Computed values

We ran r²SCAN+rVV10 on C3H8S2 [#14] and found that its formation energy from the elements is -0.13 eV per atom.

We ran HSE on neutral antisite In on the Ti sublattice (In(Ti)) in titanium vanadium indium carbide TiV3In2C2 [#156] (32-atom cell) and found that its average DOS within approximately ±0.4 eV of the Fermi level is 0.433 states/eV per atom.